DFT results

When CaAu2Al (space group Pnma) is calculated with r2SCAN meta-GGA, the states at the Fermi level is 0.32 per eV per atom.